Computed values

Within vdW-DF2, Gd2S3-type Sc2O3 (space group Pnma) is found to have a conventional cell volume (20 atoms) of 222.5 Å³.
Within r²SCAN, Hg$_{3}$Zn$_{2}$S$_{2}$Te$_{3}$ (space group Imm2) is found to have a cell volume V of 570.0 Å³ and a number of atoms in the cell of 20.
BaSrMg$_{2}$Si$_{2}$ (space group P4mm) was studied in r²SCAN, where its unit cell volume (6 atoms) equals 162.8 Å³.
Within GGA-PBE, CaGa$_{4}$O$_{7}$ (space group C2/c) is found to have a unit cell volume (Z = 4) of 675.6 Å³.
Within PET-MAD-S 1.6 (machine-learned potential), BaPdLiIn (space group R3m) is found to have a volume of the unit cell (hexagonal axes, 12 atoms) of 327.2 Å³.
TlAsTeO$_{6}$ (space group Imma) was studied in r²SCAN, where its conventional cell volume equals 470.5 Å³ and its number of atoms in the cell equals 36.
KTi₄As₅ (space group R-3m) was studied in GGA-PBEsol, where its unit-cell volume (hexagonal axes, 30 atoms) equals 576.6 Å³.
La$_{2}$Ni$_{5}$C$_{3}$ (space group P4/mbm) was studied in r2SCAN+rVV10, where its unit cell volume (20 atoms) equals 272.8 Å³.